compound & case & method & heat of solution of Se on C's site [eV] & heat of solution of Se on C's site at saturation [eV] & change of volume by one atom of Se on C's site [Å³] \\
\hline
211 MAX phase Zr$_{2}$AlC & single selenium impurity atom & r2SCAN & -0.92 & 2.21 & 12.5 \\